Simulation summary

Calculations on a lithium atom occupying a zinc lattice site paired with the oxygen vacancy (LiZn–VO) in indium gallium zinc oxide in P2/m, No. 10 (alloy in an ordered configuration) with PBE0 yield a metastable E(0/1+) - E_VBM of 3.28 eV and a metastable acceptor ionization energy (1-/0) of 3.22 eV.
Calculations on an aluminum atom occupying a zirconium lattice site paired with a carbon atom occupying an oxygen lattice site (AlZr–CO) in m-zirconium(IV) oxide with DFT (r2SCAN) (remark: the host may rearrange around Al_Zr–C_O(+5); Al_Zr–C_O(+5) may not be converged) yield a metastable E(4+/5+) - E_VBM of 2.36 eV.
Calculations on a strontium atom occupying a hafnium lattice site paired with a tantalum atom occupying a hafnium lattice site (SrHf–TaHf) in hafnium(IV) oxide in Pca2₁, No. 29 with hybrid DFT (HSE06) yield a metastable acceptor ionization energy (1-/0) of 0.91 eV, a metastable E_CBM - E(1-/0) of 5.18 eV, a metastable E(3-/2-) - E_VBM of 5.53 eV and a metastable E_CBM - E(3-/2-) of 0.55 eV.